Computed values

| Compound | Space group | System | Method | Frequency at which the normalised accumulated lattice thermal conductivity reaches 50% [cm⁻¹] | Frequency at which the normalised accumulated lattice thermal conductivity reaches 90% [cm⁻¹] |
|---|---|---|---|---|---|
| YBiO3 | R-3 | at 300 K | r²SCAN | 40 | 237 |
| HoHO | F-43m | for T = 300 K | r²SCAN | 96 | 150 |
| scheelite-type ZrGeO4 | - | for T = 300 K | r²SCAN | 96 | 264 |
| wurtzite AlAs | P63mc | for T = 300 K | r²SCAN | 81 | 123 |